{"compound": "YSc5S6", "space_group": "C2/m", "method": "r²SCAN", "ωp [eV]": 5.83, "Fermi velocity vF (rms) [×10⁵ m/s]": 6.84, "ρ·λ [×10⁻¹⁶ Ω m²]": 10.3, "lowest plasma frequency ωp [eV]": 5.59, "max. plasma freq. [eV]": 6.01, "ρ0λ along the best axis [×10⁻¹⁶ Ω m²]": 9.77}
{"compound": "GdMg₂Ag", "space_group": "Fm3̄m", "method": "r²SCAN", "ωp [eV]": 2.81, "Fermi velocity vF (rms) [×10⁵ m/s]": 3.98, "ρ·λ [×10⁻¹⁶ Ω m²]": 27.4}
{"compound": "Mn₂WSi", "space_group": "P4/mmm", "method": "r²SCAN", "ωp [eV]": 3.67, "Fermi velocity vF (rms) [×10⁵ m/s]": 5.12, "ρ·λ [×10⁻¹⁶ Ω m²]": 20.0, "lowest plasma frequency ωp [eV]": 3.07, "max. plasma freq. [eV]": 3.93, "ρ0λ along the best axis [×10⁻¹⁶ Ω m²]": 17.9}
{"compound": "CoIrS₄", "space_group": "P2₁/c", "method": "r²SCAN", "ωp [eV]": 1.55, "Fermi velocity vF (rms) [×10⁵ m/s]": 3.68, "ρ·λ [×10⁻¹⁶ Ω m²]": 80.3, "lowest plasma frequency ωp [eV]": 1.24, "max. plasma freq. [eV]": 1.91, "ρ0λ along the best axis [×10⁻¹⁶ Ω m²]": 55.1}
{"compound": "SrIrGe₂Si", "space_group": "I4mm", "method": "r²SCAN", "ωp [eV]": 4.36, "Fermi velocity vF (rms) [×10⁵ m/s]": 6.60, "ρ·λ [×10⁻¹⁶ Ω m²]": 18.0, "lowest plasma frequency ωp [eV]": 3.97, "max. plasma freq. [eV]": 5.05, "ρ0λ along the best axis [×10⁻¹⁶ Ω m²]": 13.0}
{"compound": "PdPtAuIn", "space_group": "F4̄3m", "method": "r²SCAN", "ωp [eV]": 7.16, "Fermi velocity vF (rms) [×10⁵ m/s]": 9.51, "ρ·λ [×10⁻¹⁶ Ω m²]": 9.29}
{"compound": "VCo₄Zn₃", "space_group": "I4/mmm", "method": "r²SCAN", "ωp [eV]": 2.40, "Fermi velocity vF (rms) [×10⁵ m/s]": 2.49, "ρ·λ [×10⁻¹⁶ Ω m²]": 23.2, "lowest plasma frequency ωp [eV]": 1.56, "max. plasma freq. [eV]": 2.73, "ρ0λ along the best axis [×10⁻¹⁶ Ω m²]": 19.2}
{"compound": "Sc₃SbTe₂", "space_group": "C2/c", "method": "r2SCAN+rVV10", "ωp [eV]": 3.76, "Fermi velocity vF (rms) [×10⁵ m/s]": 4.84, "ρ·λ [×10⁻¹⁶ Ω m²]": 18.0, "lowest plasma frequency ωp [eV]": 3.20, "max. plasma freq. [eV]": 4.15, "ρ0λ along the best axis [×10⁻¹⁶ Ω m²]": 15.1}
{"compound": "SrRhGa₂", "space_group": "Cmcm", "method": "r²SCAN", "ωp [eV]": 4.72, "Fermi velocity vF (rms) [×10⁵ m/s]": 6.31, "ρ·λ [×10⁻¹⁶ Ω m²]": 14.9, "lowest plasma frequency ωp [eV]": 3.18, "max. plasma freq. [eV]": 5.45, "ρ0λ along the best axis [×10⁻¹⁶ Ω m²]": 11.5}
{"compound": "Y3Mg3Ir2Pd", "space_group": "P-62m", "method": "r²SCAN", "ωp [eV]": 3.10, "Fermi velocity vF (rms) [×10⁵ m/s]": 3.43, "ρ·λ [×10⁻¹⁶ Ω m²]": 20.1, "lowest plasma frequency ωp [eV]": 2.80, "max. plasma freq. [eV]": 3.62, "ρ0λ along the best axis [×10⁻¹⁶ Ω m²]": 13.8}
{"compound": "Y₄GePSe₂", "space_group": "P2/m", "method": "r²SCAN", "ωp [eV]": 3.74, "Fermi velocity vF (rms) [×10⁵ m/s]": 7.56, "ρ·λ [×10⁻¹⁶ Ω m²]": 26.7, "lowest plasma frequency ωp [eV]": 3.57, "max. plasma freq. [eV]": 3.82, "ρ0λ along the best axis [×10⁻¹⁶ Ω m²]": 25.4}
{"compound": "YbAg₂", "space_group": "Imma", "method": "r²SCAN", "ωp [eV]": 4.01, "Fermi velocity vF (rms) [×10⁵ m/s]": 5.12, "ρ·λ [×10⁻¹⁶ Ω m²]": 16.7, "lowest plasma frequency ωp [eV]": 3.74, "max. plasma freq. [eV]": 4.49, "ρ0λ along the best axis [×10⁻¹⁶ Ω m²]": 13.0}
{"compound": "Zr₈Co₂IrCu", "space_group": "C222", "method": "r²SCAN", "ωp [eV]": 2.28, "Fermi velocity vF (rms) [×10⁵ m/s]": 1.94, "ρ·λ [×10⁻¹⁶ Ω m²]": 20.1, "lowest plasma frequency ωp [eV]": 2.04, "max. plasma freq. [eV]": 2.43, "ρ0λ along the best axis [×10⁻¹⁶ Ω m²]": 17.5}
{"compound": "Au₅Ga", "space_group": "Cmmm", "method": "r²SCAN", "ωp [eV]": 6.79, "Fermi velocity vF (rms) [×10⁵ m/s]": 10.2, "ρ·λ [×10⁻¹⁶ Ω m²]": 11.2, "lowest plasma frequency ωp [eV]": 6.23, "max. plasma freq. [eV]": 7.38, "ρ0λ along the best axis [×10⁻¹⁶ Ω m²]": 9.35}
{"compound": "SrPd₅In₇", "space_group": "Imm2", "method": "r²SCAN", "ωp [eV]": 3.74, "Fermi velocity vF (rms) [×10⁵ m/s]": 4.93, "ρ·λ [×10⁻¹⁶ Ω m²]": 18.7, "lowest plasma frequency ωp [eV]": 3.30, "max. plasma freq. [eV]": 4.29, "ρ0λ along the best axis [×10⁻¹⁶ Ω m²]": 15.8}
{"compound": "Sc₃CuAu₂In₃", "space_group": "P6̄2m", "method": "r²SCAN", "ωp [eV]": 3.16, "Fermi velocity vF (rms) [×10⁵ m/s]": 5.96, "ρ·λ [×10⁻¹⁶ Ω m²]": 30.1, "lowest plasma frequency ωp [eV]": 1.12, "max. plasma freq. [eV]": 5.24, "ρ0λ along the best axis [×10⁻¹⁶ Ω m²]": 11.1}
{"compound": "C14 WBe₂", "space_group": "P6₃/mmc", "method": "r²SCAN", "ωp [eV]": 3.35, "Fermi velocity vF (rms) [×10⁵ m/s]": 3.54, "ρ·λ [×10⁻¹⁶ Ω m²]": 17.9, "lowest plasma frequency ωp [eV]": 3.03, "max. plasma freq. [eV]": 3.91, "ρ0λ along the best axis [×10⁻¹⁶ Ω m²]": 13.2}
{"compound": "CsLiAm₂O₄", "space_group": "Cmcm", "method": "r²SCAN", "ωp [eV]": 0.34, "Fermi velocity vF (rms) [×10⁵ m/s]": 0.74, "ρ·λ [×10⁻¹⁶ Ω m²]": 345, "lowest plasma frequency ωp [eV]": 0.30, "max. plasma freq. [eV]": 0.40, "ρ0λ along the best axis [×10⁻¹⁶ Ω m²]": 312}
{"compound": "MgPd₉Zn₂", "space_group": "P4/mmm", "method": "r²SCAN", "ωp [eV]": 5.06, "Fermi velocity vF (rms) [×10⁵ m/s]": 3.86, "ρ·λ [×10⁻¹⁶ Ω m²]": 9.14, "lowest plasma frequency ωp [eV]": 4.80, "max. plasma freq. [eV]": 5.18, "ρ0λ along the best axis [×10⁻¹⁶ Ω m²]": 8.90}
{"compound": "SrCa₂Ga₂", "space_group": "C2/m", "method": "r²SCAN", "ωp [eV]": 2.48, "Fermi velocity vF (rms) [×10⁵ m/s]": 3.66, "ρ·λ [×10⁻¹⁶ Ω m²]": 31.5, "lowest plasma frequency ωp [eV]": 2.25, "max. plasma freq. [eV]": 2.83, "ρ0λ along the best axis [×10⁻¹⁶ Ω m²]": 24.3}
{"compound": "SrMgZn₁₀", "space_group": "Pmmm", "method": "r²SCAN", "ωp [eV]": 5.67, "Fermi velocity vF (rms) [×10⁵ m/s]": 8.78, "ρ·λ [×10⁻¹⁶ Ω m²]": 14.4, "lowest plasma frequency ωp [eV]": 5.10, "max. plasma freq. [eV]": 6.63, "ρ0λ along the best axis [×10⁻¹⁶ Ω m²]": 11.9}
{"compound": "LaRu", "space_group": "Pnma", "method": "r²SCAN", "ωp [eV]": 1.66, "Fermi velocity vF (rms) [×10⁵ m/s]": 2.36, "ρ·λ [×10⁻¹⁶ Ω m²]": 45.1, "lowest plasma frequency ωp [eV]": 1.41, "max. plasma freq. [eV]": 1.80, "ρ0λ along the best axis [×10⁻¹⁶ Ω m²]": 36.1}
{"compound": "Sr₂AgBi", "space_group": "P4/mmm", "method": "r2SCAN+rVV10", "ωp [eV]": 3.04, "Fermi velocity vF (rms) [×10⁵ m/s]": 6.21, "ρ·λ [×10⁻¹⁶ Ω m²]": 35.9, "lowest plasma frequency ωp [eV]": 2.13, "max. plasma freq. [eV]": 4.31, "ρ0λ along the best axis [×10⁻¹⁶ Ω m²]": 19.4}
{"compound": "Sc₃FeGa₅", "space_group": "Amm2", "method": "r²SCAN", "ωp [eV]": 2.35, "Fermi velocity vF (rms) [×10⁵ m/s]": 2.94, "ρ·λ [×10⁻¹⁶ Ω m²]": 28.7, "lowest plasma frequency ωp [eV]": 2.19, "max. plasma freq. [eV]": 2.56, "ρ0λ along the best axis [×10⁻¹⁶ Ω m²]": 25.9}